Q: What does r2SCAN+rVV10 give for PtBi2 (P31m)?
A: The net magnetization is 0.00 μ_B/atom.

Q: What does DFT-PBE give for TiV2C (I4/mmm)?
A: The net magnetization is 0.00 μ_B/atom.

Q: What does r2SCAN+rVV10 give for As2CoK2 (Cmcm, orthorhombic) (remark: the magnetic order is undecided)?
A: The net magnetization is 0.38 μ_B/atom.

Q: What does DFT-r2SCAN give for Al3BCe3Ni2 (P-62m, hexagonal)?
A: The net magnetization is 0.26 μ_B/atom.